Simulation summary

We ran r2SCAN on Mg3IO6 [R-3] and found that its distance to the next valence band is 2.12 eV.

We ran r2SCAN on Cs2Al2O3F2 [C2/m] and found that its electrons per atom (filled shells, Cs 5p) is 5.9, its band centre from the valence band top (filled shells, Cs 5p) is -6.64 eV, its electrons per atom (filled shells, Al 3p) is 0.7, its band centre from the valence band top (filled shells, Al 3p) is -3.14 eV, its electrons per atom (filled shells, O 2p) is 5.3 and its band centre from the valence band top (filled shells, O 2p) is -1.62 eV.